DFT results

[r2SCAN+rVV10] HBO2 (Pna21): volume of the conventional unit cell = 107.8 Å³, number of formula units Z = 4
[DFT (r2SCAN)] Ta2HSe4 (R3m): cell volume (hexagonal axes) = 426.3 Å³, number of formula units Z = 3
[MACE-MPA-0 (machine-learned potential)] AuBiSe2 (P3m1): unit-cell volume = 131.8 Å³, number of formula units Z = 1, volume per atom = 32.94 Å³
[DFT (PBEsol)] PdPt5Ge3 (Amm2): unit cell volume = 272.8 Å³, number of formula units Z = 2
[DFT (r2SCAN)] K2MnP (P4/nmm): volume of the unit cell = 306.9 Å³, number of formula units Z = 2, volume per atom = 38.36 Å³
[DFT (PBEsol)] ordered Ta0.5Nb0.5W3 (P4/mmm): unit cell volume (8 atoms) = 128.4 Å³
[WC] Pb4Zr3O10 (I4/mmm): cell volume V = 501.6 Å³, number of formula units Z = 2
[GFN1-xTB (tight binding)] B4AsN3 (P-43m): cell volume V = 61.93 Å³, number of atoms in the cell = 8
[DFT (r2SCAN)] Ag2AuGaF6 (C2/m): unit cell volume = 279.7 Å³, number of formula units Z = 2
[vdW-DF-C09] Al2Zr2O7 (C2/m): cell volume = 268.3 Å³, number of formula units Z = 2, volume per atom = 12.19 Å³
[BEEF-vdW] NiC2N2Se2 (C2/m): cell volume (Z = 2) = 271.5 Å³
[RPBE] hcp vanadium (P6_3/mmc): cell volume V = 28.33 Å³, number of atoms in the cell = 2
[r2SCAN+rVV10] NaLiLa6Co4Zn2B4 (P4mm): unit cell volume = 371.3 Å³, number of atoms in the cell = 18
[SevenNet-l3i5 (machine-learned potential)] Cd2ZnSSe2 (I-4m2): cell volume V = 318.3 Å³, number of formula units Z = 2
[r2SCAN+rVV10] Ag2ScCl7 (P-1): conventional cell volume = 1469 Å³, number of formula units Z = 6, volume per atom = 24.48 Å³
[DFT (PBEsol)] Ru2Al3Ga (C2): unit cell volume = 165.5 Å³, number of formula units Z = 2, volume per atom = 13.79 Å³
[PET-MAD-S 1.6 (machine-learned potential)] MgTi2C (R-3m): volume of the conventional unit cell (hexagonal axes) = 181.8 Å³, number of atoms in the cell = 12
[MACE-MPA-0 (machine-learned potential)] Na6CTe (P-6m2): unit cell volume = 204.4 Å³, number of atoms in the cell = 8, volume per atom = 25.55 Å³
[r2SCAN+U] ZnV3O6 (Pc): cell volume V = 203.0 Å³, number of formula units Z = 2, volume per atom = 10.15 Å³
[DFT (r2SCAN)] Ti5RhIr6 (Immm): volume of the unit cell = 352.8 Å³, number of atoms in the cell = 24
[hybrid DFT (HSE06)] Ag2HgSnS2TeSe (P1): unit cell volume (8 atoms) = 222.2 Å³
[r2SCAN+rVV10] MoPt3Si5 (P3m1): conventional cell volume (9 atoms) = 145.3 Å³, volume per atom = 16.15 Å³
[r2SCAN+rVV10] copper silver selenide (AgCuSe) (P2_12_12_1): unit-cell volume = 223.1 Å³, number of formula units Z = 4
[DFT (r2SCAN)] ZrTi2Ir (Ama2): cell volume = 272.2 Å³, number of formula units Z = 4, volume per atom = 17.01 Å³